compound	space group	system	functional	remark	result
Zn<sub>6</sub>Ba<sub>5</sub>TlLi<sub>5</sub>K<sub>6</sub>GeF<sub>36</sub>	Cm	-	r2SCAN	-	atomic volume 13.5 Å³ per atom
LiSiF<sub>5</sub>	C2/c	-	HSE06	-	theoretical E<sub>g</sub> (direct) 10.00 eV; theoretical band gap with SOC 10.00 eV
In2SnSe	I-42d	-	r2SCAN + spin-orbit coupling	The undoped crystal's own electrons and holes change the coefficient by 10 μV/K or more up to 10¹⁹ per cm³ at 300 K, up to 10²⁰ at 600 K and up to 10²⁰ at 900 K, and the second set's often at heavier doping and lower temperature too. Those values, of which some even have their sign reversed, hang on the gap, and on giving electrons and holes the same relaxation time. r2SCAN can close a real gap	undoped electrical conductivity over relaxation time along the a axis at 300 K 0.54 ×10¹⁸ per Ω m s; undoped electrical conductivity over relaxation time along the a axis at 600 K 1.5 ×10¹⁸ per Ω m s; undoped electrical conductivity over relaxation time along the a axis at 900 K 2.8 ×10¹⁸ per Ω m s; σ<sub>cc</sub>/τ at zero doping and T = 300 K 0.98 ×10¹⁸ per Ω m s; σ<sub>cc</sub>/τ at zero doping and T = 600 K 2.2 ×10¹⁸ per Ω m s; σ<sub>cc</sub>/τ at zero doping and T = 900 K 3.7 ×10¹⁸ per Ω m s
Ni<sub>4</sub>Pt<sub>3</sub>Co	Imm2	+1% biaxial strain parallel to (100)	HISS	-	theoretical bandgap 0.00 eV
SrIrPd2Al4	R-3m	-	r2SCAN	-	total DOS at the Fermi energy calculated with SOC 0.46 per eV per atom
Pt(111) on top of Li<sub>2</sub>CO<sub>3</sub>(001)	-	-	r2SCAN+rVV10	this method failed a lab check: a work of adhesion's change between two substrates	interfacial work of separation 0.50 J/m²; work of adhesion (lesser of the work of separation and twice the metal surface energy) 0.50 J/m²; wetting angle 140 °
Ba2CuSi2O7	P-421m	(001) surface, ending in 2 Ba over 2 O	r2SCAN	-	local magnetic moment of the topmost Cu atoms 0.68 Bohr magnetons
Sc<sub>2</sub>CoSrS<sub>6</sub>	Cm	-	r2SCAN	-	atomic volume 19.6 Å³ per atom
C18H16N4Pt	C2/c	-	r2SCAN+rVV10	-	C 2p PDOS per atom integrated over occupied states 2.8; VBM-referenced center of mass of the occupied C 2p partial DOS -4.50 eV
PtMo<sub>3</sub>Ta<sub>4</sub>	Pmmm	-	r2SCAN	-	atomic volume 16.6 Å³ per atom
MnTiTe4	P2/m	-	r2SCAN+rVV10	-	average volume of manganese atoms by Bader partitioning 12.3 Å³; average volume of titanium atoms by Bader partitioning 10.9 Å³; average volume of tellurium atoms by Bader partitioning 35.0 Å³
Sn<sub>2</sub>PbCd<sub>3</sub>Se<sub>4</sub>Te<sub>2</sub>	C2	-	PBEsol	doubtful: it relaxed to a cell whose proportions differ from the given one's by over 8%	heat of formation -0.39 eV per atom
W<sub>2</sub>VCrO<sub>8</sub>	C2/m	-	r2SCAN+U	-	net spin moment 0.58 Bohr magnetons per atom
NiYS<sub>3</sub>	Pnma	-1% biaxial strain parallel to (001)	SOGGA	-	density of states N(E) averaged over approximately E<sub>F</sub> ± 0.4 eV 0.483 states/eV per atom
ZnRuO4	P2/c	-	r2SCAN	-	modulus of rigidity 61.6 GPa; Young modulus 164 GPa; Poisson's ratio 0.33; mass density 6.01 g/cm3; bulk modulus (K) 159 GPa; universal anisotropy 0.48
Y2RuInC	P4/mmm	-	r2SCAN	-	reflectance (λ = 450 nm) 57 %; reflectance (λ = 550 nm) 50 %; reflectance (λ = 633 nm) 50 %; reflectance (λ = 650 nm) 50 %